DFT results

Task: estimate the PET-OMat-S (machine-learned potential) result for the point defect Sb_{S} (site 1 of 7) in ordered MoVS₃.₅Se₀.₅ [P1, No. 1] (site fraction 1/14) (remark: doubtful: it includes the strain energy of another functional's geometry).
Answer: substitution energy E_sub 2.1 eV

Q: What does DFT-PBEsol give for the point defect Fe_{Pd} (site 1 of 5) in NbPd₁₄Ag [P4/mmm, No. 123] (site fraction 1/28)?
A: The substitution energy E_sub is -0.3 eV.

Q: What does DFT-HSE06 give for the point defect Co_{Si} in Ir₃Si [I4/mcm, No. 140] (site fraction 1/8) (remark: doubtful: it includes the strain energy of another functional's geometry)?
A: The substitution energy E_sub is 2.5 eV.

Q: What does DFT-r2SCAN give for vanadium at the Ge position (site 2 of 2) in ordered Sn₀.₂₅Ge₀.₇₅O₂ [C2/m, No. 12] (site fraction 1/9)?
A: The substitution energy E_sub is -2.4 eV.

Task: estimate the DFT-HSE06 result for Sb substituting for S in Fr2MgS2 [Ibam] (1 in 12).
Answer: substitution energy E_sub 3.1 eV

Task: estimate the r²SCAN+SOC result for the point defect Ga_{Hg} (site 3 of 4) in ordered Mg₀.₂Hg₀.₈Te [Cm, No. 8] (site fraction 1/12) (remark: doubtful: it includes the strain energy of another functional's geometry).
Answer: substitution energy E_sub 0.2 eV

Task: estimate the DFT-PBEsol result for the point defect Sb_{Se} in ordered Mg₀.₅Zn₀.₅Se₀.₅Te₀.₅ [R3m, No. 160] (site fraction 1/7).
Answer: substitution energy E_sub 3.1 eV

Task: estimate the PET-OMat-S (machine-learned potential) result for the point defect Cd_{Al} (5-fold site) in BaZnAl₃ [I4mm, No. 107] (site fraction 1/15).
Answer: substitution energy E_sub 0.2 eV